DFT (r2SCAN) gives MnIrPtGa (I-4m2, tetragonal) a reflectance at a wavelength of 450 nm of 60 %, a reflectance at a wavelength of 550 nm of 58 %, a reflectance at a wavelength of 633 nm of 55 % and a reflectance at a wavelength of 650 nm of 54 %.
r²SCAN+U predicts that Cs2UI5Cl (I4mm) has an E above hull of 5 meV per atom and a ρ_calc of 4.59 g/cm3.
rigid-ion Morse (force field) gives tetragonal BaTiO3 (P4mm) (+3.6% shear strain between [100] and [001]) (remark: doubtful) a strain energy per atom of 6.783 meV per atom and a shearing stress (τ) of 4.713 GPa.
DFT (r2SCAN) gives Nd2SiO4Se (Pbcm, orthorhombic) (calculated at 600 K) a phononic part of the thermal conductivity for heat flow along the crystallographic a axis of 1.3 W/m·K, a phonon thermal conductivity along b of 1.8 W/m·K and a lattice thermal conductivity κl in the c direction of 1.3 W/m·K.
DFT (r2SCAN) predicts that V2GaC (P63/mmc) (+2.4% biaxial strain in the (10-10) plane, other dimensions held) has a DOS within ~0.2 eV of EF of 0.598 states/eV per atom, a strain energy per atom of 18.47 meV per atom and an average of the two in-plane principal stresses (tension taken as positive) of 9.889 GPa.
DFT (r2SCAN) predicts that Na2Ca3PuO6 (C2/m, monoclinic) has an electron density-of-states effective mass of 14 m_e, an effective DOS Nc (T = 300 K) of 1.4e+21 cm⁻³, an energy offset of the next same-spin conduction band of 0.53 eV, a mh of 15 m_e, a m*_DOS,h of 8.8 m_e and a Nv at 300 K of 6.6e+20 cm⁻³.
hybrid DFT (HSE06) predicts that LaIrCo2 (R-3m, rhombohedral) (at the lattice parameters of LaFeCo2) has a calculated electronic band gap of 0.00 eV.
DFT (r2SCAN) gives Ag2AuV3S6 (P-62m, hexagonal) a mean atoms-in-molecules (AIM) basin volume for Ag of 20.2 Å³, a mean atoms-in-molecules (AIM) basin volume for Au of 23.9 Å³, a mean atoms-in-molecules (AIM) basin volume for V of 9.2 Å³ and a mean atoms-in-molecules (AIM) basin volume for S of 19.3 Å³.
HSE06, on the structure from r²SCAN, of the electrons alone, at long wavelengths gives CuZnTiO4 (Imma, orthorhombic) an index of refraction of 2.160 and a birefringence Δn of 0.175.
DFT (r2SCAN) predicts that Sc2ZrC2 (R-3m) has a Zr quadrupolar coupling magnitude of 6.78 MHz, a highest nuclear quadrupole resonance frequency of zirconium of 2.03 MHz, an EFG Vzz (C) of 0.31 ×10²¹ V/m² and a C-site field-gradient asymmetry parameter of 0.00.
r²SCAN with HSE06 band edges gives Mn on Sn's site in Ag2ZnSnS4 (I-4) (in the growth that favours it most) (remark: further charges may be stable) a defect formation energy ΔHD,q (q = -1, EF = EV) of 1.71 eV and a defect formation energy ΔHD,q (q = -2, EF = EV) of 3.13 eV.
r²SCAN+rVV10 predicts that monoclinic InSe (C2/m) (at 600 K) has a phononic part of the thermal conductivity for heat flow along the crystallographic a axis of 3.6 W/m·K, a phonon thermal conductivity along b of 2.6 W/m·K and a lattice thermal conductivity κl in the c direction of 1.2 W/m·K.
hybrid DFT (HSE06) gives a C substitutional on N in In2AlN3 (Cmc21, orthorhombic) (8b (0.15, 0.18, 0.6)) a trap level Et − Ev (-1/0) of 1.10 eV and a trap depth Ec − Et (-1/0) of 0.96 eV.
MACE-MPA-0 (machine-learned potential) predicts that Ga6N2P3As (P3m1, trigonal) ((0001) in-plane biaxial strain of +2%) (remark: without LO-TO splitting) has a highest optical phonon frequency at Γ of 510 cm-1.
r²SCAN+rVV10 predicts that Ga2SnSe4 (Cccm, orthorhombic) has an E above hull of 38 meV per atom, a cohesive energy of the solid of 3.51 eV atom⁻¹, a ρ_calc of 5.37 g/cm3 and a ΔHf (incl. SOC) of -0.595 eV atom⁻¹.
r²SCAN with HSE06 band edges predicts that Li on Mg's site in Na4MgTeO6 (C2) (in the growth that favours it most) (remark: further charges may be stable) has a ΔHf (EF = E_VBM + Eg/2) of 0.35 eV.